Calculated properties

Q: What does PBE give for Cs2SnPbI6 in P4/m?
A: The conventional cell volume is 498.8 Å³ and the number of atoms in the cell is 10.

Task: estimate the r2SCAN result for the Y-Cu-Au-Al compound Y₅Cu₂Au₃Al₁₅ in I4mm, tetragonal.
Answer: unit cell volume (50 atoms) 944.5 Å³

Task: estimate the SevenNet-0+D3(BJ) (machine-learned potential) result for KNaTe in F-43m.
Answer: volume of the conventional unit cell (Z = 4) 454.9 Å³

Task: estimate the PBEsol result for CsCl-type ruthenium monosilicide in Pm-3m, cubic.
Answer: unit-cell volume 24.66 Å³ and number of atoms in the cell 2

Q: What does r2SCAN give for the Mg-Cu-Au compound Mg₂Cu₄Au₃ in C2/m, monoclinic?
A: The unit cell volume (Z = 2) is 265.3 Å³.

Q: What does r2SCAN give for Cu₂InAlS₄ (copper indium aluminum sulfide) in I-42m, tetragonal?
A: The unit cell volume is 314.6 Å³, the number of atoms in the cell is 16 and the volume per atom is 19.66 Å³.

Q: What does r2SCAN give for InTa₂Se₄ (indium tantalum selenide) in R-3m, rhombohedral?
A: The conventional cell volume (hexagonal axes, Z = 3) is 495.2 Å³.

Task: estimate the r²SCAN+D4 result for ZrSeS in P3m1, trigonal.
Answer: cell volume V 73.89 Å³ and number of atoms in the cell 3

Task: estimate the r2SCAN result for BaTi₁₂S₁₆ (barium titanium sulfide) in Cm, monoclinic.
Answer: cell volume V (Z = 2) 1061 Å³ and volume per atom 18.29 Å³

Task: estimate the r2SCAN result for the Pd-Cu-Ag-Sn compound Pd₂CuAgSn₈ in I4/mmm, tetragonal.
Answer: unit-cell volume 557.4 Å³ and number of atoms in the cell 24

Task: estimate the PBEsol result for ScHfSnN in P-6m2.
Answer: unit cell volume (8 atoms) 130.6 Å³

Q: What does PBEsol give for Pd2AuCuSn4 in P-3m1?
A: The unit cell volume is 159.6 Å³ and the number of atoms in the cell is 8.

Q: What does PBEsol give for CrPd9Au2 in P4/mmm?
A: The volume of the conventional unit cell is 178.0 Å³ and the number of formula units Z is 1.

Task: estimate the r2SCAN result for In₃Ag₅O₄ (indium silver oxide) in C2/m, monoclinic.
Answer: cell volume (Z = 2) 460.2 Å³ and volume per atom 19.18 Å³

Q: What does r²SCAN+rVV10 give for Au2InGaSe4 in I-4?
A: The unit cell volume is 410.4 Å³ and the number of formula units Z is 2.

Task: estimate the PBE result for MgCdZn2S4 in P3m1.
Answer: conventional cell volume 178.5 Å³, number of formula units Z 1 and volume per atom 22.31 Å³